DFT results

Compound, Symmetry, Functional, Conventional cell volume [Å³], Number of formula units Z, Volume per atom [Å³]
MoScO2, P-1, r2SCAN, 892.1, 18, 12.39